Compound  Symmetry  Functional  Conventional cell volume [Å³]  Number of atoms in the cell
Ti₃VSi₄  #47  DFT-PBEsol  110.1  8